{"compound": "trigonal Sr₉Lu₃ScGa₂O₁₈", "space_group": "P3̄c1, #165", "method": "PBEsol, at the ground state's structure", "Ce(III) 5d level depth below E_C (est.) [eV]": 0.74}
{"compound": "monoclinic Gd₃(BO₃)₂(OH)₃", "space_group": "Cc, #9", "method": "r2SCAN+U, at the ground state's structure", "Ce(III) 5d level depth below E_C (est.) [eV]": 0.60}
{"compound": "monoclinic Lu₆Ge₄O₁₇", "space_group": "P2/c, #13", "method": "r2SCAN+U, at the ground state's structure", "Ce(III) 5d level depth below E_C (est.) [eV]": -0.18}
{"compound": "tetragonal Sr₂CaAlO₄F", "space_group": "P4/mbm, #127", "method": "PBEsol, at the ground state's structure", "Ce(III) 5d level depth below E_C (est.) [eV]": 1.18}
{"compound": "Ca3Al2Hf2SiO12", "space_group": "I41/acd", "method": "PBEsol, at the ground state's structure", "Ce(III) 5d level depth below E_C (est.) [eV]": 0.78}
{"compound": "monoclinic Ba₂Zn₂(PO₄)₂(SeO₃)", "space_group": "P2₁/c, #14", "method": "r2SCAN+U, at the ground state's structure", "Ce(III) 5d level depth below E_C (est.) [eV]": 0.98}
{"compound": "orthorhombic LaYO₃", "method": "PBEsol, at the ground state's structure", "Ce(III) 5d level depth below E_C (est.) [eV]": 0.55}